Computed values

CuAgB2S4 (space group I-4), (100) in-plane biaxial strain of -1.2% by DFT (PBEsol) => E_strained − E_unstrained 1.950 meV/atom, direction-averaged in-plane stress σ_ip (positive for tension) -1.774 GPa
YPd5Al4 (space group P4/mmm), uniaxially strained by +1.5% along [100], zero transverse strain by DFT (r2SCAN) (remark: doubtful: the k-mesh, or the interpolation on it, may be too coarse) => E_strained − E_unstrained 2.072 meV/atom, longitudinal stress in uniaxial tension (+) or compression (−) 2.832 GPa
CsPdO6Br (space group P312), +2.25% (11-20) biaxial strain, out-of-plane dimension fixed by DFT (r2SCAN) => E_strained − E_unstrained 5.674 meV/atom, direction-averaged in-plane stress σ_ip (positive for tension) 2.651 GPa
Mg3TaN3 (space group Cmcm), (100) in-plane biaxial strain of -2% by MACE-MPA-0 (machine-learned potential) => E_strained − E_unstrained 3.655 meV/atom, direction-averaged in-plane stress σ_ip (positive for tension) -2.305 GPa
In2Ti2O7 (space group C2/m), (001) in-plane biaxial strain of -1% by SevenNet-l3i5 (machine-learned potential) => E_strained − E_unstrained 1.567 meV/atom, direction-averaged in-plane stress σ_ip (positive for tension) -1.779 GPa
ordered Cd0.25Hg0.75S (space group R3m), uniaxially strained by +2.4% along [11-20], zero transverse strain by SevenNet-l3i5+D3(BJ) (machine-learned potential) => E_strained − E_unstrained 3.522 meV/atom, longitudinal stress in uniaxial tension (+) or compression (−) 1.800 GPa
AgAuCl4 (silver tetrachloroaurate) (space group C2/c), (001) in-plane biaxial strain of +2% by DFT (LDA) => E_strained − E_unstrained 1.124 meV/atom, direction-averaged in-plane stress σ_ip (positive for tension) 0.390 GPa
HfSSe (space group P3m1), (0001) in-plane biaxial strain of -1.5% by rev-vdW-DF2 => E_strained − E_unstrained 5.517 meV/atom, direction-averaged in-plane stress σ_ip (positive for tension) -2.409 GPa
WN2 (space group Fd-3m), +2.4% biaxial strain in the (001) plane by DFT (LDA) => E_strained − E_unstrained 9.059 meV/atom, direction-averaged in-plane stress σ_ip (positive for tension) 2.560 GPa
FeRu3Al12 (space group Amm2), -2.25% (001) biaxial strain, out-of-plane dimension fixed by SevenNet-0 (machine-learned potential) => E_strained − E_unstrained 10.62 meV/atom, direction-averaged in-plane stress σ_ip (positive for tension) -4.988 GPa
Pt4Ni5 (space group I4/mmm), +1.6% (001) biaxial strain, out-of-plane dimension fixed by DFT (PBEsol) (remark: doubtful) => E_strained − E_unstrained 9.828 meV/atom
ordered GeS1.5Te0.5, free-standing 2D crystal, under an in-plane biaxial strain of +1.6% by PET-OMAD-S (machine-learned potential) => E_strained − E_unstrained 5.551 meV/atom, average in-plane stress (tensile positive) 1.549 N/m
CdZn3S3Te (space group Cm), +1.5% uniaxial strain along [100] by WC => E_strained − E_unstrained 0.963 meV/atom, longitudinal stress in uniaxial tension (+) or compression (−) 0.910 GPa
SrSc2S3O (space group Cmc2_1), (001) in-plane biaxial strain of +2.25% by vdW-DF2 => E_strained − E_unstrained 6.536 meV/atom, direction-averaged in-plane stress σ_ip (positive for tension) 2.168 GPa
AlAs (aluminium arsenide), (001) in-plane biaxial strain of -0.75% by GFN1-xTB (tight binding) => E_strained − E_unstrained 0.590 meV/atom, direction-averaged in-plane stress σ_ip (positive for tension) -0.604 GPa
Ge2Sb2Se5 (space group Cm), uniaxial [100] strain of +0.5% by DFT (r2SCAN) (remark: doubtful: the cells may differ in a second way, such as a distortion that only some of them made, so their differences needn't come from the stated change) => E_strained − E_unstrained 1.122 meV/atom, longitudinal stress in uniaxial tension (+) or compression (−) -0.822 GPa
CdHg3STe3 (space group Amm2), +2% biaxial strain in the (001) plane by DFT (PBEsol) => E_strained − E_unstrained 2.731 meV/atom, direction-averaged in-plane stress σ_ip (positive for tension) 0.691 GPa
HfAuIn (space group F-43m), +2% (001) biaxial strain, out-of-plane dimension fixed by MS0 => E_strained − E_unstrained 14.39 meV/atom, direction-averaged in-plane stress σ_ip (positive for tension) 5.169 GPa
In3AlN4 (space group P-43m), +2% biaxial strain in the (001) plane by r2SCAN+rVV10 => E_strained − E_unstrained 5.538 meV/atom, direction-averaged in-plane stress σ_ip (positive for tension) 3.145 GPa
Cu2In (space group Cmcm), +1.5% biaxial strain in the (001) plane, other dimensions held by CHGNet 0.3.0 (machine-learned potential) => E_strained − E_unstrained 2.246 meV/atom, direction-averaged in-plane stress σ_ip (positive for tension) 1.474 GPa
CsBe4P3 (space group P4/mmm), -1% uniaxial strain along [100] by MACE-MPA-0 (machine-learned potential) => E_strained − E_unstrained 0.716 meV/atom, longitudinal stress in uniaxial tension (+) or compression (−) -1.361 GPa
orthorhombic PdSn, uniaxial [100] strain of -0.75% by PET-MAD-S 1.6 (machine-learned potential) => E_strained − E_unstrained 0.194 meV/atom, longitudinal stress in uniaxial tension (+) or compression (−) -0.419 GPa
ZrS2I2 (space group P-1), (001) in-plane biaxial strain of +0.5% by rev-vdW-DF2 => E_strained − E_unstrained 0.247 meV/atom, direction-averaged in-plane stress σ_ip (positive for tension) 0.308 GPa
orthorhombic tridymite (silicon(IV) oxide) (space group C222_1), +2% (100) biaxial strain, out-of-plane dimension fixed by rigid-ion Morse (force field) => E_strained − E_unstrained 3.946 meV/atom, direction-averaged in-plane stress σ_ip (positive for tension) 2.139 GPa